compound, space group, functional, ΔE to next VB (same spin) [eV]
CeSeF, P4/nmm, r2SCAN meta-GGA, 1.00
Y2ScVO6 (yttrium scandium vanadium oxide), R3, r²SCAN+U, 0.02